With r²SCAN+rVV10, we obtain for MoV4Se10 [R3m] an energy above the convex hull of 5 meV per atom, an atomisation energy per atom of 4.35 eV atom⁻¹ and a D_calc of 5.87 g/cm^3. With r2SCAN meta-GGA, we obtain for Sr3BaF8 [Pm-3m] a root-mean-square displacement of Ba along one axis at 0 K of 0.036 Å, a root-mean-square displacement of Sr along one axis at 0 K of 0.040 Å and a root-mean-square displacement of F along one axis at 0 K of 0.064 Å.